When Al<sub>2</sub>Co<sub>3</sub>Ta<sub>3</sub> (space group R32) is calculated with PBEsol+DMFT, the coefficient of the T-linear term in the electronic heat capacity is 18.008 mJ/(mol K²). When amorphous In<sub>0.37</sub>Sn<sub>0.36</sub>Zn<sub>0.27</sub>O<sub>1.55</sub> is calculated with r2SCAN+rVV10 (remark: a learned potential made the glass), the S<sub>vib</sub>(300 K) is 2.59 k_B per atom and the E<sub>ZPE</sub> is 62.9 meV per atom. We ran PBEsol+DMFT at 600 K with a fixed double counting on NbZr<sub>2</sub>C<sub>3</sub> (space group Immm) and found that its relative DMFT spectral weight of the magnetic ions at the poorer gap edge (taken as 0 for no gap or a gap set by a wide band) is 0.00 % and its electronic heat capacity coefficient by DMFT is 3.96 mJ/(mol K²). We ran r2SCAN+U on CrSO<sub>4</sub>F (space group P-1) and found that its heat capacity C<sub>v</sub> at 50 K is 13.3 J/(mol K), its heat capacity C<sub>v</sub> at 100 K is 42.0 J/(mol K), its heat capacity C<sub>v</sub> at 200 K is 86.1 J/(mol K), its heat capacity C<sub>v</sub> at 298 K is 113.4 J/(mol K), its heat capacity C<sub>v</sub> at 600 K is 150.5 J/(mol K) and its heat capacity C<sub>v</sub> at 1000 K is 164.5 J/(mol K). When InRhHf<sub>4</sub> (space group P4/mmm) is calculated with PBEsol+DMFT, the coefficient of the T-linear term in the electronic heat capacity is 10.614 mJ/(mol K²). When Zr<sub>2</sub>CSb (space group P6<sub>3</sub>/mmc) is calculated with DFT-r2SCAN, the formation energy relative to the convex hull is 13 meV per atom, the cohesion energy is 6.29 eV/atom, the electronic density of states at the Fermi level N(E<sub>F</sub>) is 0.50 per eV per atom, the bare Sommerfeld coefficient is 4.68 mJ/(mol K²), the D<sub>calc</sub> is 7.28 g/cm^3 and the ΔE<sub>f</sub> with SOC is -0.905 eV/atom. We ran DFT-r2SCAN on Cu<sub>2</sub>YbSr<sub>2</sub>O<sub>4</sub>Cl<sub>2</sub> (space group I4/mmm) and found that its formation energy relative to the convex hull is 59 meV per atom, its cohesion energy is 4.80 eV/atom, its electronic density of states at the Fermi level N(E<sub>F</sub>) is 0.58 per eV per atom, its bare Sommerfeld coefficient is 15.0 mJ/(mol K²), its D<sub>calc</sub> is 5.97 g/cm^3 and its ΔE<sub>f</sub> with SOC is -2.321 eV/atom. We ran PBEsol+DMFT on full-Heusler Ru<sub>2</sub>VSi (at p = 7.5 GPa) (remark: not the ground state) and found that its coefficient of the T-linear term in the electronic heat capacity is 13.644 mJ/(mol K²). We ran DFT-r2SCAN on SnAs (space group P63/mmc) and found that its standard entropy at 298.15 K is 85.68 J/(mol K). We ran r2SCAN+rVV10 on NbS<sub>2</sub> (space group R-3m) and found that its formation energy relative to the convex hull is 46 meV per atom, its cohesion energy is 5.49 eV/atom, its electronic density of states at the Fermi level N(E<sub>F</sub>) is 0.64 per eV per atom, its bare Sommerfeld coefficient is 4.56 mJ/(mol K²) and its D<sub>calc</sub> is 4.41 g/cm^3. As measured, NbS2 (2H, P63/mmc) has a Sommerfeld coefficient of 18 mJ/(mol K²) (approximate value). As measured, NbS2 (phase not stated) has a cohesive energy of 5.68 eV per atom and a density of 4.4 g/cm³. When Ti<sub>2</sub>Se<sub>3</sub> (space group R-3) is calculated with DFT-r2SCAN, the formation energy relative to the convex hull is 3 meV per atom, the cohesion energy is 4.75 eV/atom, the electronic density of states at the Fermi level N(E<sub>F</sub>) is 0.51 per eV per atom, the bare Sommerfeld coefficient is 6.05 mJ/(mol K²) and the D<sub>calc</sub> is 5.38 g/cm^3. We ran DFT-r2SCAN on GaHfPd<sub>2</sub> (space group P6<sub>3</sub>/mmc) and found that its formation energy relative to the convex hull is 15 meV per atom, its cohesion energy is 5.11 eV/atom, its electronic density of states at the Fermi level N(E<sub>F</sub>) is 0.54 per eV per atom, its bare Sommerfeld coefficient is 5.04 mJ/(mol K²), its D<sub>calc</sub> is 11.38 g/cm^3 and its ΔE<sub>f</sub> with SOC is -0.763 eV/atom.